ordered Hf0.5Zr0.5O2 in Pc, diffusion of interstitial Ag, ordered ferroelectric, q = +1 | DFT-HSE06 | E_m along [1 0 0] 1.22 eV
Gd3NbO7 in Pnma | r²SCAN and HSE06 | optical permittivity ε_opt 4.29 | vibrational part of the static dielectric constant 22.0 | refr. index 2.07 | n_max − n_min 0.039 | normal-incidence reflectivity from ε_∞ 0.122 | clamped-ion polarisability 18.8 Å³ per formula unit
NdZnSi in P-6m2 | DFT-r2SCAN | logarithmic average phonon frequency ω_log in r2SCAN 14.8 meV | intrinsic London penetration depth calculated with r²SCAN 58 nm | intrinsic coherence length ξ_0 from r²SCAN 725 nm | λ⟨ω²⟩ (r2SCAN) 159 meV²
SrIn2P2 in P63/mmc, Ge on P's site | DFT-HSE06 | (0/-) level relative to the valence band maximum 0.01 eV | (0/-) level's depth below the conduction band minimum 1.01 eV
orthorhombic F3 H4 N1 O1 Ti1 in Pma2 | r²SCAN+rVV10 and r²SCAN | mean optical dielectric constant 3.18
YIr3B4 in P63/m | DFT-r2SCAN | lightness (L*) 75 | color coordinate a* -1 | CIELAB yellow-blue coordinate b* -1 | C*_ab 2
monoclinic K1 Mn1 O12 P4 in C2/m | r²SCAN+U | effective mass of holes in a direction inclined at 13° to [10−1] 46 mₑ
tetragonal Cu12 Ga3 Si1 in P4/mmm | DFT-r2SCAN (remark: metallic, and in good metals electrons carry most of the heat) | Pugh's ductility index (B/G) 2.87 | speed of sound (longitudinal) 5.08 km/s | transverse speed of sound 2.48 km/s | v_m 2.79 km/s | Θ_D 362 K | minimum phonon thermal conductivity 1.1 W m⁻¹ K⁻¹
tetragonal Al1 K2 O4 Sc1 in I-4 | DFT-r2SCAN | volume 16 Å³ per atom
monoclinic Ba3 Ge2 Zn2 in C2/m | DFT-r2SCAN | volume 31 Å³ per atom
orthorhombic Al1 Cr1 S4 Zn1 in Imma, for T = 300 K | DFT-r2SCAN | median mean free path of heat carriers 170 nm | median v_g of heat-carrying phonons 3.6 km/s | median τ_ph (heat carriers) 42 ps
ZnBeTe2 in Pmn21, self-trapped electron | r²SCAN+rVV10 (remark: no self-trapped carrier was found) | energy gain of the trapped state over the delocalized state 0.00 eV
triclinic C24H38N8O8 in P-1 | r²SCAN+rVV10 shifted to the HSE06 gap | static refractive index n(0) 1.67 | optical permittivity ε_opt 2.78 | refractive index at 589 nm 1.70 | birefringence Δn at long wavelengths 0.180 | optical anisotropy Δn (589 nm) 0.198 | Abbe value 29
Cs(C2HO4)(C2H2O4)·2H2O in P-1 | r²SCAN+rVV10 | 45 component of the elastic stiffness tensor in Voigt notation 0.2 GPa | 46 component of the elastic stiffness tensor in Voigt notation -0.4 GPa | 56 component of the elastic stiffness tensor in Voigt notation 0.5 GPa
orthorhombic Bi12 Fe1 O20 in I222 | r²SCAN+U | Fe local moment 3.15 Bohr magnetons
orthorhombic ordered Hg0.5Mg0.5Se in Pmc2_1 | DFT-PBEsol | volume 27 Å³ per atom
alpha-GaN, Be on the Ga site (Be_Ga) | DD-RSH-CAM | zero-phonon line for electron capture in charge state 0 2.54 eV | relaxation energy for electron capture in charge state 0 1.21 eV | mean phonon energy E_ph for capture of an electron by the 0 charge state 48 meV | lower bound on the Huang–Rhys factor S for electron capture in charge state 0 25.3 | classical nonradiative multiphonon (NMP) barrier for electron capture in charge state 0 0.36 eV | free-to-bound emission peak (radiative electron capture, initial q = 0) 1.33 eV
Gd5Fe2B6 in R-3m | DFT-PBEsol | current-weighted electron mean free path at 300 K 4.4 nm | transport spin polarization P (majority minus minority) 13 %
NH4Be2(BO3)F2 in R3 | r²SCAN and r²SCAN+rVV10 | optical permittivity ε_opt 2.23 | vibrational part of the static dielectric constant 2.86 | refr. index 1.49 | n_max − n_min 0.075 | normal-incidence reflectivity from ε_∞ 0.039 | clamped-ion polarisability 7.44 Å³ per formula unit
monoclinic O16 Ti3 V5 in Cm | r²SCAN+U | mean net atomic charge of Ti from Bader analysis 2.36 e | mean net atomic charge of V from Bader analysis 2.22 e | mean net atomic charge of O from Bader analysis -1.14 e
monoclinic O13 Rb2 Ti6 in C2/m, for T = 600 K | DFT-r2SCAN | lattice thermal conductivity 2.5 W m⁻¹ K⁻¹ | κ_lat without phonon-isotope scattering 2.5 W m⁻¹ K⁻¹ | lattice thermal conductivity at a grain size of 100 nm 2.3 W m⁻¹ K⁻¹ | lattice heat diffusivity 0.86 mm²/s | volumetric heat capacity at constant volume 2.94 MJ/(m³ K) | anharmonic phonon line width in % of frequency (heat-capacity-weighted average) 6.6
alpha-Na2IrO3 | revPBE (remark: in its own antiferromagnetic order) | magnetization M 0.0 μB per atom
monoclinic Cu2 Mg1 S1 Se3 Sn1 in Cm | DFT-r2SCAN (remark: without LO-TO splitting) | highest-frequency Γ mode without LO–TO splitting 333 cm^-1
trigonal Hf2 Pt3 Si4 in P-3m1 | DFT-PBEsol | volume 18 Å³ per atom